Compound; Symmetry; Method; Bulk modulus B [GPa]; measured
IrCu₃; R3̄m, rhombohedral; r2SCAN; 209; -
Ti3Fe4Ga; P4/mmm; PBEsol; 209; -
Fe₃Al₂Si₄; Cmcm, orthorhombic; r2SCAN; 191; -
Hf2Nb2C3N; Pmmm; r2SCAN; 279; -
C13H13NO2; P21; r²SCAN+rVV10; 13; -
Sr₂WCO₆; P1̄, triclinic; HISS; 152; -
LiNbO₃ (LN); P4mm, tetragonal; r2SCAN; 112; LiNbO3 (R3c): bulk modulus 112 GPa
Sc4MgNi5; P4/mmm; r2SCAN; 110; -
AgCu4NiSn2; Pmm2; MACE-MPA-0 (machine-learned potential); 100; -
Ni4Al3Ge; R3; r2SCAN; 171; -
Ti₄WRu₅; P4/mmm, tetragonal; r2SCAN; 249; -
CuAgHgSiSeTe₃; P1, triclinic; PET-OMAD-S (machine-learned potential); 49; -